C23H27N3O3S (P1); r²SCAN+rVV10; Vzz at the S nucleus: -0.49 ×10²¹ V/m²; EFG asymmetry parameter η at the S site: 0.72; absolute value of the nuclear quadrupole coupling constant of sulfur: 0.830 MHz; highest S NQR frequency: 0.449 MHz
CoNiSb6 (C2/m); r2SCAN; plasma energy: 2.29 eV; RMS Fermi velocity: 3.49 ×10⁵ m/s; ρ·λ: 34.2 ×10⁻¹⁶ Ω m²; minimum plasma frequency: 2.12 eV; plasma frequency along the direction where it is highest: 2.38 eV; ρλ along the most favorable axis: 31.8 ×10⁻¹⁶ Ω m²
cobalt diphosphide (P21/c), CB electrons; HSE06 + SOC; (PF/τ)_max (300 K): 44 ×10¹⁰ W/(m K² s); (PF/τ)_max (600 K): 84 ×10¹⁰ W/(m K² s); (PF/τ)_max (900 K): 120 ×10¹⁰ W/(m K² s)
Ca2CuAl3 (P63/mmc); r2SCAN; intrinsic resistivity at 300 K: 22.0 μΩ-cm
Sc3InGa2 (P4/mmm); r2SCAN; net spin moment: 0.00 Bohr magnetons per atom
potassium monophosphide (P212121); r²SCAN+rVV10; formation enthalpy: -0.56 eV per atom
CaWF5 (P21/c); r²SCAN+U; absolute value of the spin moment μS at the W site (SOC included): 1.41 Bohr magnetons; spin contribution to the total magnetic moment with SOC: 2.96 μB per formula unit
aluminum rubidium sulfate (P-3m1), valence-band holes; r²SCAN + SOC; Seebeck coefficient (1e+18 cm⁻³ doping, 900 K): 863 uV/K; Seebeck coefficient (1e+19 cm⁻³ doping, 900 K): 665 uV/K; Seebeck coefficient (1e+20 cm⁻³ doping, 900 K): 466 uV/K; Seebeck coefficient (1e+21 cm⁻³ doping, 900 K): 266 uV/K
NiIn2Se4 (P1); r²SCAN+rVV10; max. atomic-sphere spin moment ms: 1.36 Bohr magnetons
CaSnSeS (Pmm2), valence-band holes; r²SCAN + SOC (remark: The undoped crystal's own electrons and holes change the coefficient by 10 μV/K or more up to 10¹⁸ per cm³ at 300 K, up to 10¹⁹ at 600 K and up to 10¹⁹ at 900 K, and the second set's often at heavier doping and lower temperature too. Those values hang on the gap, and on giving electrons and holes the same relaxation time. r2SCAN usually makes a gap too narrow. HSE06 gives these bands a gap of 0.13 eV); Seebeck coefficient (1e+18 cm⁻³ doping, 300 K): 108 uV/K; Seebeck coefficient (1e+19 cm⁻³ doping, 300 K): 93 uV/K; Seebeck coefficient (1e+20 cm⁻³ doping, 300 K): 38 uV/K
Ti3Fe4Zn (P4/mmm); r2SCAN; L*: 75; CIELAB a* (+ red, − green): -1; yellowness (b*): 1; CIE 1976 a,b chroma: 1
CaMn2Ge2 (I4/mmm); r2SCAN; ρ_calc: 5.19 g/cm3; energy relative to competing phases: -75 meV per atom; cohesive energy (E_coh): 3.78 eV per atom; total density of states (TDOS) at EF: 0.25 per eV per atom
Bi4Sc2In6Ga4O21 (Cm); r2SCAN; bulk modulus B: 129 GPa
C8H4MnO4 (P2/c); r²SCAN+rVV10; antiferromagnetic-to-paramagnetic transition temperature: 25 K; mean-field ordering temperature: 53 K; ΘCW: -13 K; magnon bandwidth: 7.7 meV; maximum magnon velocity: 2.2 km s⁻¹
InGaSnF6 (P3m1), CB electrons; r²SCAN + SOC; maximum S²σ/τ at room temperature for abs(S) ≥ 100 μV/K: 4.6 ×10¹⁰ W/(m K² s); maximum S²σ/τ at 600 K for abs(S) ≥ 100 μV/K: 19 ×10¹⁰ W/(m K² s)
Bi2Cu5B4O14 (P-1); r2SCAN; minimum B–O interatomic distance: 1.36 Å; minimum Cu–O interatomic distance: 1.89 Å; minimum Bi–O interatomic distance: 2.15 Å
Mn2Ni5Si (Pbam); r2SCAN; minimum Ni–Si interatomic distance: 2.36 Å; minimum Mn–Ni interatomic distance: 2.47 Å
BaSrNi2Zn2Si4 (C222); HLE17; DOS near EF (about ±0.4 eV): 0.453 states/eV per atom
Zr2TiMg3 (P4/mmm); PBEsol+DMFT; largest long-lived d-shell local moment in the paramagnetic state: 0.421 Bohr magnetons; largest unscreened (instantaneous) d-shell local moment: 1.849 Bohr magnetons; quasiparticle mass renormalization: 1.152
NbV4Ir5 (P4/mmm); r2SCAN; shear modulus: 132 GPa; Young's modulus E: 342 GPa; Poisson ratio (ν): 0.29; ρ_calc: 14.8 g/cm3; B: 275 GPa; elastic anisotropy (universal index): 0.70
Li5ReO6 (C2/m), temp. 300 K; r2SCAN; upper cut-off frequency enclosing 50% of the integrated spectral thermal conductivity κ(ω) for 100 nm grains: 89 cm⁻¹; upper cut-off frequency enclosing 90% of the integrated spectral thermal conductivity κ(ω) for 100 nm grains: 352 cm⁻¹
Ag3ZnF7 (Cm); r2SCAN; elastic constant C46: 0.2 GPa
monoclinic HfO2 (P21/c), N on O's site next to Sn on Hf's site; PBE0; (+4/+2) level relative to the valence band maximum: 1.53 eV; (+2/+1) level relative to the valence band maximum: 2.08 eV; (+1/−1) level relative to the valence band maximum: 2.10 eV
AgZn2GaSe4 (I-42m), zinc monovacancy (V_Zn), in the growth environment that most promotes this defect; r²SCAN with HSE06 band edges; formation energy for EF in the middle of the band gap: 0.89 eV